Computed values

Crystal; Symmetry; Case; Functional; Result
YPdCuSi₂; I4̄m2; -; r²SCAN; "imaginary part of the interband dielectric function at 0.5 eV 21; imaginary part of the interband dielectric function at 0.75 eV 24; imaginary part of the interband dielectric function at 1 eV 28; imaginary part of the interband dielectric function at 1.25 eV 17; imaginary part of the interband dielectric function at 1.5 eV 13; imaginary part of the interband dielectric function at 2 eV 12"
Sc₃Hf₂N₄; C2/m; (001) surface, 13.4 Å film; r²SCAN; work function 3.70 eV